Calculated properties

Calculations on V5W4Al in P4/mmm with r2SCAN yield a distance to the convex hull of 51 meV per atom, an atomisation energy per atom of 6.00 eV atom⁻¹, a density of states at the Fermi level of 0.62 per eV per atom, an unrenormalized Sommerfeld coefficient γ0 of 14.7 mJ/(mol K²), a ρ of 11.69 g/cc and a formation enthalpy with spin-orbit coupling of -0.107 eV atom⁻¹.
Calculations on Sr2SnGeSe5 in Cmc2_1 with r2SCAN+rVV10 yield a distance to the convex hull of 25 meV per atom, an atomisation energy per atom of 4.03 eV atom⁻¹, a density of states at the Fermi level of 0.17 per eV per atom, an unrenormalized Sommerfeld coefficient γ0 of 3.51 mJ/(mol K²), a ρ of 5.15 g/cc and a formation enthalpy with spin-orbit coupling of -1.255 eV atom⁻¹.
Calculations on Sr2Pt2Ag in C2/c with r2SCAN yield a distance to the convex hull of 21 meV per atom, an atomisation energy per atom of 4.29 eV atom⁻¹, a density of states at the Fermi level of 0.31 per eV per atom, an unrenormalized Sommerfeld coefficient γ0 of 3.65 mJ/(mol K²), a ρ of 9.31 g/cc and a formation enthalpy with spin-orbit coupling of -0.688 eV atom⁻¹.
With r2SCAN, we obtain for SrCaAuAl in Amm2 a distance to the convex hull of 77 meV per atom, an atomisation energy per atom of 3.23 eV atom⁻¹, a density of states at the Fermi level of 0.80 per eV per atom, an unrenormalized Sommerfeld coefficient γ0 of 7.56 mJ/(mol K²), a ρ of 4.98 g/cc and a formation enthalpy with spin-orbit coupling of -0.524 eV atom⁻¹.
Calculations on RbCuTiTe2Se in P21/m with r2SCAN+rVV10 yield a distance to the convex hull of 9 meV per atom, an atomisation energy per atom of 3.87 eV atom⁻¹, a density of states at the Fermi level of 0.14 per eV per atom, an unrenormalized Sommerfeld coefficient γ0 of 2.04 mJ/(mol K²), a ρ of 5.44 g/cc and a formation enthalpy with spin-orbit coupling of -0.939 eV atom⁻¹.
With r2SCAN, we obtain for TaNi2Rh in Amm2 a distance to the convex hull of 8 meV per atom, an atomisation energy per atom of 6.12 eV atom⁻¹, a density of states at the Fermi level of 0.31 per eV per atom, an unrenormalized Sommerfeld coefficient γ0 of 2.92 mJ/(mol K²), a ρ of 12.93 g/cc and a formation enthalpy with spin-orbit coupling of -0.444 eV atom⁻¹.
With r2SCAN, we obtain for EuRh2 in Fd-3m a distance to the convex hull of 0.0 meV per atom, an atomisation energy per atom of 4.86 eV atom⁻¹, a density of states at the Fermi level of 1.68 per eV per atom, an unrenormalized Sommerfeld coefficient γ0 of 11.91 mJ/(mol K²) and a ρ of 10.87 g/cc.
With r2SCAN, we obtain for Mg5Ga2 (pentamagnesium digallide) in Ibam a distance to the convex hull of 0.0 meV per atom, an atomisation energy per atom of 2.18 eV atom⁻¹, a density of states at the Fermi level of 0.35 per eV per atom, an unrenormalized Sommerfeld coefficient γ0 of 5.74 mJ/(mol K²) and a ρ of 3.07 g/cc.
Calculations on Ca5Pt in Pnma with r2SCAN yield a distance to the convex hull of 0.0 meV per atom, an atomisation energy per atom of 3.12 eV atom⁻¹, a density of states at the Fermi level of 0.77 per eV per atom, an unrenormalized Sommerfeld coefficient γ0 of 10.86 mJ/(mol K²), a ρ of 3.13 g/cc and a formation enthalpy with spin-orbit coupling of -0.417 eV atom⁻¹.
Calculations on Ni2ZnGe2 in P-3m1 with r2SCAN yield a distance to the convex hull of 26 meV per atom, an atomisation energy per atom of 3.91 eV atom⁻¹, a density of states at the Fermi level of 0.23 per eV per atom, an unrenormalized Sommerfeld coefficient γ0 of 2.70 mJ/(mol K²) and a ρ of 7.95 g/cc.
With r2SCAN, we obtain for Ba2Pd6InSb in R-3m a distance to the convex hull of 80 meV per atom, an atomisation energy per atom of 3.99 eV atom⁻¹, a density of states at the Fermi level of 0.22 per eV per atom, an unrenormalized Sommerfeld coefficient γ0 of 5.1 mJ/(mol K²), a ρ of 7.73 g/cc and a formation enthalpy with spin-orbit coupling of -0.620 eV atom⁻¹.
With r2SCAN, we obtain for LaIr2SnGe in P4/nmm a distance to the convex hull of 51 meV per atom, an atomisation energy per atom of 5.81 eV atom⁻¹, a density of states at the Fermi level of 0.59 per eV per atom, an unrenormalized Sommerfeld coefficient γ0 of 7.00 mJ/(mol K²), a ρ of 11.61 g/cc and a formation enthalpy with spin-orbit coupling of -0.730 eV atom⁻¹.